a search for surface states (r2SCAN+rVV10) run on AgCdGaTe3 [Cm] (remark: a narrow gap among heavy atoms, without spin-orbit coupling) finished: calculated reach of empty surface states into the gap = 0.00 eV, calculated reach of filled surface states into the gap = 0.00 eV, calculated part of the gap that surface states fill = 0.00 eV
a search for surface states (r2SCAN) run on Bi3SbO7 [P-1] finished: calculated reach of empty surface states into the gap = 0.03 eV, calculated reach of filled surface states into the gap = 0.00 eV, calculated part of the gap that surface states fill = 0.03 eV